Computed values

compound	symmetry	system	method	remark	formation energy [eV]
ZrCa2O4	Pbam, orthorhombic	V_O^{0} center, site 4g at 0.23 0.04 0, O-rich	r2SCAN	-	7.01
ordered AlP0.875As0.125	Pm, monoclinic	H_i^{0} center, 32-atom cell, from the pure elements	r2SCAN	doubtful	2.14